Simulation summary

TiRh3 in Pm-3m | r2SCAN meta-GGA | binding energy per atom relative to free atoms: 5.90 eV/atom
Mo2S3 in P21/m | r2SCAN meta-GGA | binding energy per atom relative to free atoms: 4.82 eV/atom